Computed values

r²SCAN+rVV10 predicts that amorphous C54Si38H8 at 2.134 g/cm³ (remark: a learned potential made the glass) has a Young's modulus of 165.744 GPa, a mean bond length of 1.866 Å, a formation energy of 0.357 eV/atom and a pressure of -5.453 GPa.